Task: estimate the r2SCAN meta-GGA result for Ta3Nb6W intermetallic (P21/m).
Answer: calculated E_g (with SOC) 0.00 eV

Q: What does r2SCAN meta-GGA give for CrSnSe2 (R-3m)?
A: The calculated E_g (with SOC) is 0.00 eV.

Q: What does r2SCAN meta-GGA give for BaIrAsF (P4/nmm)?
A: The calculated E_g (with SOC) is 0.00 eV.

Task: estimate the r2SCAN+rVV10 result for Tl2CeU2S6 (thallium cerium uranium sulfide) (C2/m).
Answer: calculated E_g (with SOC) 0.00 eV

Q: What does r2SCAN meta-GGA give for Bi12O16(AsO4) (I23)?
A: The calculated E_g (with SOC) is 0.00 eV.

Q: What does r2SCAN meta-GGA give for SrPdSn6 intermetallic (Amm2)?
A: The calculated E_g (with SOC) is 0.00 eV.

Q: What does HSE06 hybrid DFT give for BiReO4 (Cmcm)?
A: The calculated E_g (with SOC) is 0.00 eV.

Q: What does r2SCAN meta-GGA give for CaMgAu4 (P6/mmm)?
A: The calculated E_g (with SOC) is 0.00 eV.

Q: What does HSE06 hybrid DFT give for a random mixed crystal of Ag0.25Cu0.75AlS2 (I-42d)?
A: The calculated E_g (with SOC) is 3.05 eV and the calculated band gap bowing parameter is 0.56 eV.

Q: What does r2SCAN meta-GGA give for YPtAl2 intermetallic (Cmcm)?
A: The calculated E_g (with SOC) is 0.00 eV.

Task: estimate the r2SCAN meta-GGA result for La3NiPd2Sn3 intermetallic (P-62m).
Answer: calculated E_g (with SOC) 0.00 eV

Q: What does HSE06 hybrid DFT give for BiGaSbO6 (P-31c)?
A: The calculated E_g (with SOC) is 0.00 eV.

Task: estimate the r2SCAN meta-GGA result for Ru5PtAl6 intermetallic (Immm).
Answer: calculated E_g (with SOC) 0.00 eV

Q: What does r2SCAN meta-GGA give for Ti4Ru5Sn intermetallic (P4/mmm)?
A: The calculated E_g (with SOC) is 0.00 eV.

Q: What does r2SCAN meta-GGA give for La3IrPt2Zn3 intermetallic (P-62m)?
A: The calculated E_g (with SOC) is 0.00 eV.

Task: estimate the HSE06 hybrid DFT result for a random mixed crystal of InP0.75V0.25O4 (Cmcm).
Answer: calculated E_g (with SOC) 4.58 eV, calculated smallest valence-to-conduction band separation at the same k-point 4.93 eV and calculated band gap bowing parameter 0.15 eV

Task: estimate the r2SCAN meta-GGA result for Sc3AuZn2 intermetallic (P-3m1).
Answer: calculated E_g (with SOC) 0.00 eV

Task: estimate the r2SCAN meta-GGA result for LaIrC2 (lanthanum iridium carbide) (Amm2).
Answer: calculated E_g (with SOC) 0.00 eV

Q: What does HSE06 hybrid DFT give for a random mixed crystal of Bi0.875Lu0.125VO4 (I41/amd)?
A: The calculated E_g (with SOC) is 3.68 eV and the calculated band gap bowing parameter is 0.93 eV.

Q: What does HSE06 hybrid DFT give for Ge2Sb2Te5 (Cm)?
A: The calculated E_g (with SOC) is 0.00 eV.
Experiment gives Ge2Sb2Te5 (amorphous) an optical gap of 0.7 eV (Tauc gap, r = 2, approximate, Tauc plot).

Q: What does HSE06 hybrid DFT give for La5Sb4P (I4/mmm)?
A: The calculated E_g (with SOC) is 0.00 eV.

Task: estimate the r2SCAN meta-GGA result for UCo3B2 (uranium cobalt boride) (P6/mmm).
Answer: calculated E_g (with SOC) 0.00 eV

Task: estimate the HSE06 hybrid DFT result for a random mixed crystal of GaS0.886Te0.114 (P63/mmc) (remark: The cell didn't keep the structure that is given, since the atoms of one kind of site moved 0.13 Å together, so its values are those of a distorted form).
Answer: calculated E_g (with SOC) 2.24 eV and calculated smallest valence-to-conduction band separation at the same k-point 2.52 eV

Task: estimate the r2SCAN meta-GGA result for TmPt2 (Fd-3m) (remark: 4f levels left out).
Answer: calculated E_g (with SOC) 0.00 eV